Computed values

formula  symmetry  functional  result
K2Y2TeS6  C2/m  r2SCAN+rVV10  V_zz(K) -1.78 ×10²¹ V/m²; EFG asymmetry parameter η at the K site 0.04; K quadrupolar coupling magnitude 2.59 MHz; highest K NQR frequency 1.30 MHz; V_zz(Y) 2.67 ×10²¹ V/m²; EFG asymmetry parameter η at the Y site 0.11
Sr4CaAu5  P4/mmm  DFT (r2SCAN)  V_zz(Ca) 1.84 ×10²¹ V/m²; EFG asymmetry parameter η at the Ca site 0.00; Ca quadrupolar coupling magnitude 1.82 MHz; highest Ca NQR frequency 0.390 MHz
LaCoAl4Si2  P4/mmm  DFT (r2SCAN)  V_zz(Si) 1.52 ×10²¹ V/m²; EFG asymmetry parameter η at the Si site 0.00
Y6GaSe5  C2/m  DFT (r2SCAN)  V_zz(Ga) 0.37 ×10²¹ V/m²; EFG asymmetry parameter η at the Ga site 0.15; Ga quadrupolar coupling magnitude 1.53 MHz; highest Ga NQR frequency 0.768 MHz
Rb4Ce3BiTe8  R-3m  r2SCAN+rVV10  V_zz(Bi) -8.27 ×10²¹ V/m²; EFG asymmetry parameter η at the Bi site 0.00; Bi quadrupolar coupling magnitude 84.4 MHz; highest Bi NQR frequency 14.1 MHz
Sc2Ir2O7  Fd-3m  DFT (r2SCAN)  V_zz(Sc) -4.28 ×10²¹ V/m²; EFG asymmetry parameter η at the Sc site 0.00; Sc quadrupolar coupling magnitude 22.8 MHz; highest Sc NQR frequency 4.88 MHz
AgZn3Al4  C2/m  DFT (r2SCAN)  V_zz(Ag) 3.19 ×10²¹ V/m²; EFG asymmetry parameter η at the Ag site 0.07
C8H20BNaO4  P21212  r2SCAN+rVV10  V_zz(Na) -2.54 ×10²¹ V/m²; EFG asymmetry parameter η at the Na site 0.01; Na quadrupolar coupling magnitude 6.39 MHz; highest Na NQR frequency 3.19 MHz; V_zz(B) 0.25 ×10²¹ V/m²; EFG asymmetry parameter η at the B site 0.09
MgPt5Si  P4/mmm  DFT (r2SCAN)  V_zz(Mg) 0.03 ×10²¹ V/m²; EFG asymmetry parameter η at the Si site 0.00
SrCr5Se8  Cm  DFT (r2SCAN)  V_zz(Sr) -3.79 ×10²¹ V/m²; EFG asymmetry parameter η at the Sr site 0.17; Sr quadrupolar coupling magnitude 27.9 MHz; highest Sr NQR frequency 4.64 MHz
Sc6AlSb2  P-62m  DFT (r2SCAN)  V_zz(Al) -2.52 ×10²¹ V/m²; EFG asymmetry parameter η at the Al site 0.00; Al quadrupolar coupling magnitude 8.95 MHz; highest Al NQR frequency 2.68 MHz; V_zz(Sb) 2.75 ×10²¹ V/m²; EFG asymmetry parameter η at the Sb site 0.00
Cs3GaBr4  Pmn21  r2SCAN+rVV10  V_zz(Ga) 5.15 ×10²¹ V/m²; EFG asymmetry parameter η at the Ga site 0.69; Ga quadrupolar coupling magnitude 21.3 MHz; highest Ga NQR frequency 11.5 MHz